Calculated properties

Crystal	Symmetry	Theory	Result	experimental value
C$_{16}$H$_{15}$ClN$_2$OS	P$\bar{1}$, No. 2	r2SCAN+rVV10	n-type DOS effective mass 8.9 m_0; 300 K effective density of conduction-band states N$_C$ 6.7e+20 cm^-3; CB1–CB2 separation 0.11 eV; hole effective mass m$_p$* 26 m_0; hole DOS mass m$_{dh}$ 11 m_0; 300 K effective density of valence-band states N$_V$ 9.1e+20 cm^-3	-
beta-SnWO$_4$	-	DFT-r2SCAN	n-type DOS effective mass 21 m_0; 300 K effective density of conduction-band states N$_C$ 2.4e+21 cm^-3; CB1–CB2 separation 0.00 eV; hole effective mass m$_p$* 4.8 m_0; hole DOS mass m$_{dh}$ 12 m_0; 300 K effective density of valence-band states N$_V$ 1.1e+21 cm^-3	-
C$_{12}$H$_{15}$Cl$_2$CoN$_4$O	P$\bar{1}$, No. 2	r2SCAN+rVV10	n-type DOS effective mass 9.1 m_0; 300 K effective density of conduction-band states N$_C$ 6.9e+20 cm^-3; CB1–CB2 separation 0.03 eV; hole effective mass m$_p$* 41 m_0; hole DOS mass m$_{dh}$ 16 m_0; 300 K effective density of valence-band states N$_V$ 1.7e+21 cm^-3	-
BaMnMo2O8	R-3	r2SCAN+U	n-type DOS effective mass 10 m_0; 300 K effective density of conduction-band states N$_C$ 7.9e+20 cm^-3; spacing of the two lowest conduction bands in the spin channel of the CBM 0.00 eV; hole effective mass m$_p$* 12 m_0; hole DOS mass m$_{dh}$ 9.9 m_0; 300 K effective density of valence-band states N$_V$ 7.9e+20 cm^-3	-
Na$_2$Ca$_3$Br$_8$	C2/m, No. 12	r2SCAN+rVV10	n-type DOS effective mass 0.39 m_0; 300 K effective density of conduction-band states N$_C$ 6.2e+18 cm^-3; CB1–CB2 separation 0.09 eV; hole effective mass m$_p$* 3.3 m_0; hole DOS mass m$_{dh}$ 4.6 m_0; 300 K effective density of valence-band states N$_V$ 2.5e+20 cm^-3	-
Ga$_2$GeBr$_6$Cl$_2$	P$\bar{3}$, No. 147	r2SCAN+rVV10	n-type DOS effective mass 0.55 m_0; 300 K effective density of conduction-band states N$_C$ 1e+19 cm^-3; CB1–CB2 separation 0.76 eV; hole effective mass m$_p$* 2.8 m_0; hole DOS mass m$_{dh}$ 7.9 m_0; 300 K effective density of valence-band states N$_V$ 5.6e+20 cm^-3	-
VF4	Pnnm	r2SCAN+U+rVV10	n-type DOS effective mass 16 m_0; 300 K effective density of conduction-band states N$_C$ 1.6e+21 cm^-3; spacing of the two lowest conduction bands in the spin channel of the CBM 0.00 eV; hole effective mass m$_p$* 23 m_0; hole DOS mass m$_{dh}$ 21 m_0; 300 K effective density of valence-band states N$_V$ 2.4e+21 cm^-3	-
Y$_2$Ag$_3$BiS$_6$	C2/m, No. 12	DFT-r2SCAN	n-type DOS effective mass 1.1 m_0; 300 K effective density of conduction-band states N$_C$ 3e+19 cm^-3; CB1–CB2 separation 0.55 eV; hole effective mass m$_p$* 0.37 m_0; hole DOS mass m$_{dh}$ 1.3 m_0; 300 K effective density of valence-band states N$_V$ 3.9e+19 cm^-3	-
C$_{18}$H$_5$F$_5$	P$\bar{1}$, No. 2	r2SCAN+rVV10	n-type DOS effective mass 11 m_0; 300 K effective density of conduction-band states N$_C$ 8.7e+20 cm^-3; CB1–CB2 separation 0.03 eV; hole effective mass m$_p$* 25 m_0; hole DOS mass m$_{dh}$ 13 m_0; 300 K effective density of valence-band states N$_V$ 1.2e+21 cm^-3	-
ZnS	P3m1, No. 156	DFT-r2SCAN	n-type DOS effective mass 0.20 m_0; 300 K effective density of conduction-band states N$_C$ 2.3e+18 cm^-3; CB1–CB2 separation 0.01 eV; hole effective mass m$_p$* 1.4 m_0; hole DOS mass m$_{dh}$ 1.9 m_0; 300 K effective density of valence-band states N$_V$ 6.5e+19 cm^-3	ZnS (phase not stated): hole mass = 0.58 m_e
NaPmS$_2$	R$\bar{3}$m, No. 166	DFT-r2SCAN	n-type DOS effective mass 1.3 m_0; 300 K effective density of conduction-band states N$_C$ 3.9e+19 cm^-3; CB1–CB2 separation 2.58 eV; hole effective mass m$_p$* 1.4 m_0; hole DOS mass m$_{dh}$ 4.6 m_0; 300 K effective density of valence-band states N$_V$ 2.5e+20 cm^-3	-
CsCaCuCl$_4$	P2$_1$/m, No. 11	r2SCAN+rVV10	n-type DOS effective mass 0.44 m_0; 300 K effective density of conduction-band states N$_C$ 7.4e+18 cm^-3; CB1–CB2 separation 0.96 eV; hole effective mass m$_p$* 4.7 m_0; hole DOS mass m$_{dh}$ 7.0 m_0; 300 K effective density of valence-band states N$_V$ 4.7e+20 cm^-3	-
C16H15N2O3P	P-1	r2SCAN+rVV10	n-type DOS effective mass 8.2 m_0; 300 K effective density of conduction-band states N$_C$ 5.9e+20 cm^-3; CB1–CB2 separation 0.00 eV; hole effective mass m$_p$* 15 m_0; hole DOS mass m$_{dh}$ 10 m_0; 300 K effective density of valence-band states N$_V$ 8.5e+20 cm^-3	-
NaLiSiAs$_2$	C2/m, No. 12	DFT-r2SCAN	n-type DOS effective mass 0.25 m_0; 300 K effective density of conduction-band states N$_C$ 3.2e+18 cm^-3; CB1–CB2 separation 0.46 eV; hole effective mass m$_p$* 0.62 m_0; hole DOS mass m$_{dh}$ 1.9 m_0; 300 K effective density of valence-band states N$_V$ 6.4e+19 cm^-3	-
RbCd(CO$_3$)F	P$\bar{6}$m2, No. 187	DFT-r2SCAN	n-type DOS effective mass 0.43 m_0; 300 K effective density of conduction-band states N$_C$ 7.2e+18 cm^-3; CB1–CB2 separation 4.25 eV; hole effective mass m$_p$* 7.4 m_0; hole DOS mass m$_{dh}$ 11 m_0; 300 K effective density of valence-band states N$_V$ 9.8e+20 cm^-3	-
Rb$_2$BO$_2$(OH)	Pnma, No. 62	DFT-r2SCAN	n-type DOS effective mass 0.50 m_0; 300 K effective density of conduction-band states N$_C$ 9e+18 cm^-3; CB1–CB2 separation 0.88 eV; hole effective mass m$_p$* 6.0 m_0; hole DOS mass m$_{dh}$ 14 m_0; 300 K effective density of valence-band states N$_V$ 1.3e+21 cm^-3	-
GaVMo3S8	R3m	DFT-r2SCAN	n-type DOS effective mass 9.5 m_0; 300 K effective density of conduction-band states N$_C$ 7.3e+20 cm^-3; spacing of the two lowest conduction bands in the spin channel of the CBM 0.00 eV; spin splitting between the conduction band edges 0.62 eV; hole effective mass m$_p$* 3.1 m_0; hole DOS mass m$_{dh}$ 6.3 m_0	-
Ba$_2$GdPaO$_6$	C2/m, No. 12	DFT-r2SCAN	n-type DOS effective mass 31 m_0; 300 K effective density of conduction-band states N$_C$ 4.3e+21 cm^-3; spacing of the two lowest conduction bands in the spin channel of the CBM 0.40 eV; spin splitting between the conduction band edges 0.01 eV; hole effective mass m$_p$* 1.3 m_0; hole DOS mass m$_{dh}$ 2.2 m_0	-
Mn$_2$(OH)$_2$BrCl	P3m1, No. 156	r2SCAN+U+rVV10	n-type DOS effective mass 0.38 m_0; 300 K effective density of conduction-band states N$_C$ 5.8e+18 cm^-3; spacing of the two lowest conduction bands in the spin channel of the CBM 1.05 eV; hole effective mass m$_p$* 3.3 m_0; hole DOS mass m$_{dh}$ 6.0 m_0; 300 K effective density of valence-band states N$_V$ 3.7e+20 cm^-3	-
Ra3AsBr3	Pm-3m	r2SCAN+rVV10	n-type DOS effective mass 1.2 m_0; 300 K effective density of conduction-band states N$_C$ 3.4e+19 cm^-3; CB1–CB2 separation 0.00 eV; hole effective mass m$_p$* 0.45 m_0; hole DOS mass m$_{dh}$ 1.2 m_0; 300 K effective density of valence-band states N$_V$ 3.2e+19 cm^-3	-
Ba2MnSi2O7	P42/mnm	r2SCAN+U	n-type DOS effective mass 0.50 m_0; 300 K effective density of conduction-band states N$_C$ 8.8e+18 cm^-3; spacing of the two lowest conduction bands in the spin channel of the CBM 0.62 eV; hole DOS mass m$_{dh}$ 29 m_0; 300 K effective density of valence-band states N$_V$ 3.9e+21 cm^-3; energy separation to the next valence band of the same spin 0.00 eV	-
K$_3$Na$_3$MnBr$_8$	R$\bar{3}$m, No. 166	r2SCAN+U+rVV10	n-type DOS effective mass 0.39 m_0; 300 K effective density of conduction-band states N$_C$ 6.2e+18 cm^-3; spacing of the two lowest conduction bands in the spin channel of the CBM 0.28 eV; hole effective mass m$_p$* 4.2 m_0; hole DOS mass m$_{dh}$ 4.5 m_0; 300 K effective density of valence-band states N$_V$ 2.4e+20 cm^-3	-
K2CrO3(SO4)	P21/c	DFT-r2SCAN	n-type DOS effective mass 14 m_0; 300 K effective density of conduction-band states N$_C$ 1.3e+21 cm^-3; CB1–CB2 separation 0.00 eV; hole DOS mass m$_{dh}$ 23 m_0; 300 K effective density of valence-band states N$_V$ 2.8e+21 cm^-3; splitting of the top two valence bands 0.00 eV	-
Li$_2$Tl$_2$NpSe$_4$	C2/m, No. 12	r2SCAN+rVV10	n-type DOS effective mass 9.3 m_0; 300 K effective density of conduction-band states N$_C$ 7.1e+20 cm^-3; spacing of the two lowest conduction bands in the spin channel of the CBM 0.01 eV; hole effective mass m$_p$* 0.94 m_0; hole DOS mass m$_{dh}$ 0.86 m_0; 300 K effective density of valence-band states N$_V$ 2e+19 cm^-3	-